## Sr<sub>2</sub>AlVO<sub>6</sub> in #225
r2SCAN+rVV10 results
cell volume V: 434.0 Å³
number of atoms in the cell: 40

## ScGaN<sub>2</sub> in #156
BLYP results
cell volume V (4 atoms): 55.01 Å³

## BaCu2GeS4 in P3121
HSEsol results
volume of the conventional unit cell (24 atoms): 506.4 Å³

## CrP in #63
SCAN+rVV10 results
volume of the unit cell (8 atoms): 92.62 Å³

## HfNb<sub>2</sub>CN<sub>2</sub> in #156
BLYP results
volume of the unit cell (Z = 1): 71.31 Å³

## Ta<sub>2</sub>MoAl<sub>7</sub>Co in #8
r2SCAN+rVV10 results
unit cell volume (Z = 2): 329.1 Å³

## KBePO<sub>4</sub> in #159
DFT-r2SCAN results
unit-cell volume (14 atoms): 172.1 Å³
volume per atom: 12.29 Å³

## Pd<sub>5</sub>Sn in #12
DFT-r2SCAN results
unit-cell volume (12 atoms): 187.3 Å³

## Cu<sub>2</sub>Mg<sub>5</sub>Cd<sub>3</sub>I<sub>18</sub> in #150
r2SCAN+rVV10 results
conventional cell volume (28 atoms): 947.8 Å³
volume per atom: 33.85 Å³

## Ca<sub>2</sub>CuO<sub>3</sub> in #71
DFT-PBEsol results
unit cell volume: 147.3 Å³
number of formula units Z: 2

## V2Al in Fmmm
DFT-r2SCAN results
unit cell volume (Z = 4): 165.8 Å³
volume per atom: 13.82 Å³

## Ag<sub>2</sub>In<sub>2</sub>SeS<sub>3</sub> in #5
r2SCAN+rVV10 results
cell volume V (16 atoms): 400.0 Å³

## Ge<sub>4</sub>S<sub>7</sub>O in #8
rVV10 results
unit cell volume (Z = 2): 469.7 Å³

## Ru<sub>3</sub>Si in #225
TM results
unit cell volume: 214.3 Å³
number of formula units Z: 4
volume per atom: 13.39 Å³

## CeMoO<sub>4</sub>Cl in #7
PBE0 results
unit cell volume: 444.4 Å³
number of formula units Z: 4

## Cu3GaO6 in I41/amd
DFT-r2SCAN results
unit cell volume: 832.8 Å³
number of atoms in the cell: 80
volume per atom: 10.41 Å³

## La<sub>3</sub>YC<sub>8</sub> in #71
DFT-PBEsol results
unit cell volume (24 atoms): 378.1 Å³
volume per atom: 15.75 Å³

## Hf3SSe5 in P31m
r2SCAN+D3(BJ) results
unit-cell volume (Z = 1): 222.1 Å³
volume per atom: 24.68 Å³

## rock-salt AgF in #225
SevenNet-l3i5 (machine-learned potential) results
unit cell volume (Z = 4): 126.9 Å³
volume per atom: 15.86 Å³

## LiNiPO<sub>4</sub> in #63
DFT-HSE06 results
volume of the conventional unit cell: 267.7 Å³
number of formula units Z: 4

## Zr<sub>3</sub>Cr<sub>2</sub>Cu in #65
PET-OMat-S (machine-learned potential) results
unit cell volume: 208.8 Å³
number of atoms in the cell: 12
volume per atom: 17.40 Å³

## TiRu<sub>6</sub>Si<sub>5</sub> in #65
DFT-PBEsol results
unit cell volume (Z = 2): 301.5 Å³
volume per atom: 12.56 Å³

## ZrCo3Ge2Si2 in Pm
DFT-r2SCAN results
conventional cell volume: 109.3 Å³
number of atoms in the cell: 8

## PtCu<sub>3</sub>Al<sub>4</sub> in #123
DFT-PBEsol results
volume of the conventional unit cell: 107.0 Å³
number of formula units Z: 1